Calculated properties

YAuSn [P63mc] by r²SCAN + SOC (remark: The undoped crystal's own electrons and holes change the coefficient by 10 μV/K or more up to 10²⁰ per cm³ at 300 K, up to 10²⁰ at 600 K and up to 10²⁰ at 900 K, and the second set's often at heavier doping and lower temperature too. Those values, of which some even have their sign reversed, hang on the overlap, and on giving electrons and holes the same relaxation time. r2SCAN can close a real gap. HSE06 gives these bands no gap) → intrinsic a-axis thermopower at 300 K -13 μV/K, intrinsic a-axis thermopower at 600 K -13 μV/K, intrinsic a-axis thermopower at 900 K -10 μV/K, intrinsic c-axis thermopower at 300 K -39 μV/K, intrinsic c-axis thermopower at 600 K -59 μV/K, intrinsic c-axis thermopower at 900 K -64 μV/K
Zn3Te2Se [Cc] by r²SCAN + SOC → thermoelectric power of the undoped crystal along its lowest-resistivity direction at 900 K -496 μV/K, intrinsic Seebeck coefficient along the second most conductive axis at 900 K -588 μV/K, intrinsic Seebeck coefficient along the least conductive principal axis at 900 K -604 μV/K
wurtzite InSb by HSE06 + SOC → intrinsic a-axis thermopower at 300 K -179 μV/K, intrinsic a-axis thermopower at 600 K -121 μV/K, intrinsic a-axis thermopower at 900 K -113 μV/K, intrinsic c-axis thermopower at 300 K -225 μV/K, intrinsic c-axis thermopower at 600 K -148 μV/K, intrinsic c-axis thermopower at 900 K -119 μV/K
NiN2Se2 [C2/m, No. 12] by HSE06 + SOC → thermoelectric power of the undoped crystal along its lowest-resistivity direction at 300 K 82 μV/K, thermoelectric power of the undoped crystal along its lowest-resistivity direction at 600 K -17 μV/K, thermoelectric power of the undoped crystal along its lowest-resistivity direction at 900 K -43 μV/K, intrinsic Seebeck coefficient along the second most conductive axis at 600 K -33 μV/K, intrinsic Seebeck coefficient along the second most conductive axis at 900 K -54 μV/K
NaBaBi [P-62m, No. 189] by HSE06 + SOC → intrinsic a-axis thermopower at 300 K -717 μV/K, intrinsic a-axis thermopower at 600 K -402 μV/K, intrinsic a-axis thermopower at 900 K -286 μV/K, intrinsic c-axis thermopower at 600 K -70 μV/K, intrinsic c-axis thermopower at 900 K -97 μV/K
Ba2LaZn2TaO8 [P4/mmm, No. 123] by r²SCAN + SOC (remark: The undoped crystal's own electrons and holes change the coefficient by 10 μV/K or more up to 10¹⁸ per cm³ at 300 K, up to 10¹⁹ at 600 K and up to 10²⁰ at 900 K, and the second set's often at heavier doping and lower temperature too. Those values, of which some even have their sign reversed, hang on the gap, and on giving electrons and holes the same relaxation time. r2SCAN usually makes a gap too narrow. HSE06 gives these bands a gap of 1.27 eV) → intrinsic Seebeck coefficient at 300 K -136 μV/K, intrinsic Seebeck coefficient at 600 K -67 μV/K, intrinsic Seebeck coefficient at 900 K -42 μV/K
Zr2Pd2AlBi [I-42d, No. 122] by r²SCAN + SOC (remark: The undoped crystal's own electrons and holes change the coefficient by 10 μV/K or more up to 10¹⁹ per cm³ at 600 K and up to 10²⁰ at 900 K, and the second set's often at heavier doping and lower temperature too. Those values, of which some even have their sign reversed, hang on the gap, and on giving electrons and holes the same relaxation time. HSE06 gives these bands a gap of 0.68 eV) → intrinsic Seebeck coefficient at 300 K -428 μV/K, intrinsic Seebeck coefficient at 600 K -252 μV/K, intrinsic Seebeck coefficient at 900 K -207 μV/K
Ba3Cd2Sb4 [C2/m, No. 12] by r²SCAN + SOC (remark: The undoped crystal's own electrons and holes change the coefficient by 10 μV/K or more up to 10²⁰ per cm³ at 300 K, up to 10²⁰ at 600 K and up to 10²¹ at 900 K, and the second set's often at heavier doping and lower temperature too. Those values, of which some even have their sign reversed, hang on the overlap, and on giving electrons and holes the same relaxation time. r2SCAN can close a real gap. HSE06 gives these bands no gap) → intrinsic Seebeck coefficient along the least conductive principal axis at 300 K 59 μV/K, intrinsic Seebeck coefficient along the least conductive principal axis at 600 K 98 μV/K, intrinsic Seebeck coefficient along the least conductive principal axis at 900 K 133 μV/K
Ti2ReB2 [P4/mbm, No. 127] by HSE06 + SOC → intrinsic a-axis thermopower at 300 K 10 μV/K, intrinsic a-axis thermopower at 600 K 16 μV/K, intrinsic a-axis thermopower at 900 K 20 μV/K, intrinsic c-axis thermopower at 300 K 5 μV/K, intrinsic c-axis thermopower at 600 K 9 μV/K, intrinsic c-axis thermopower at 900 K 12 μV/K
Sn3As2Te2S4 [R-3m, No. 166] by r²SCAN + SOC (remark: The undoped crystal's own electrons and holes change the coefficient by 10 μV/K or more up to 10¹⁸ per cm³ at 300 K, up to 10¹⁹ at 600 K and up to 10²⁰ at 900 K, and the second set's often at heavier doping and lower temperature too. Those values hang on the gap, and on giving electrons and holes the same relaxation time. r2SCAN usually makes a gap too narrow. HSE06 gives these bands a gap of 0.18 eV) → intrinsic Seebeck coefficient at 300 K 134 μV/K, intrinsic Seebeck coefficient at 600 K 98 μV/K, intrinsic Seebeck coefficient at 900 K 60 μV/K
AlGeTe [R-3m] by r²SCAN + SOC (remark: The undoped crystal's own electrons and holes change the coefficient by 10 μV/K or more up to 10¹⁸ per cm³ at 900 K, and the second set's often at heavier doping and lower temperature too. Those values hang on the gap, and on giving electrons and holes the same relaxation time. r2SCAN usually makes a gap too narrow. HSE06 gives these bands a gap of 1.19 eV) → intrinsic Seebeck coefficient at 600 K -399 μV/K, intrinsic Seebeck coefficient at 900 K -236 μV/K
AgZn2GaSe4 [Pm] by r²SCAN + SOC (remark: The undoped crystal's own electrons and holes change the coefficient by 10 μV/K or more up to 10¹⁹ per cm³ at 300 K, up to 10²⁰ at 600 K and up to 10²⁰ at 900 K, and the second set's often at heavier doping and lower temperature too. Those values, of which some even have their sign reversed, hang on the gap, and on giving electrons and holes the same relaxation time. r2SCAN usually makes a gap too narrow. HSE06 gives these bands a gap of 0.53 eV) → intrinsic Seebeck coefficient at 300 K -56 μV/K, intrinsic Seebeck coefficient at 600 K -59 μV/K, intrinsic Seebeck coefficient at 900 K -64 μV/K